Task: estimate the r2SCAN meta-GGA result for LaPtSb [F-43m].
Answer: electronic contribution to the dielectric constant from r2SCAN 20.21

Task: estimate the r2SCAN meta-GGA result for Al16B6O37Si2 [C2/m].
Answer: elastic stiffness constant C46 8.6 GPa

Task: estimate the r2SCAN meta-GGA result for RbDyO2 [R-3m].
Answer: Dy–O nearest-neighbor distance 2.31 Å and Rb–O nearest-neighbor distance 2.91 Å

Task: estimate the SevenNet-0 (machine-learned potential) result for MgMnO3 [Cmcm] (remark: not the ground state; without LO-TO splitting).
Answer: top zone-centre optical mode 620 1/cm

Task: estimate the r2SCAN meta-GGA result for Ba2CaCu3F14 [C2/c].
Answer: √⟨u²⟩ per Cartesian component for Ba at 298 K 0.101 Å, √⟨u²⟩ per Cartesian component for Ca at 298 K 0.092 Å, √⟨u²⟩ per Cartesian component for Cu at 298 K 0.083 Å and √⟨u²⟩ per Cartesian component for F at 298 K 0.115 Å

Task: estimate the r2SCAN meta-GGA result for the (31-1) surface of Cu2Hf3Pt3Sc2Sn5 [C2].
Answer: surface energy σ 1.65 J/m^2

Task: estimate the HSE06 with spin–orbit coupling result for conduction-band electrons in Bi2O6SrZr [R3].
Answer: maximum S²σ/τ at 300 K 11 ×10¹⁰ W/(m K² s), maximum S²σ/τ at 600 K 19 ×10¹⁰ W/(m K² s) and maximum S²σ/τ at 900 K 22 ×10¹⁰ W/(m K² s)

Q: What does r2SCAN meta-GGA give for CaIn4Ni2Sr [Amm2]?
A: The bare intraband plasma frequency ħω_p is 4.19 eV, the minimum unscreened plasma energy over polarizations is 3.38 eV, the lowest volume plasmon energy E_p is 11.57 eV, the solar-weighted absorptance of an optically thick sample is 42 %, the VLT (10 nm film) is 27 % and the width of the energy range where the principal components of Re ε differ in sign is 0.00 eV.